Crystal; Space group; Theory; Unit cell volume (28 atoms) [Å³]; Volume per atom [Å³]
Ca2SiSe4; Ama2; DFT-PBEsol; 702.1; 25.07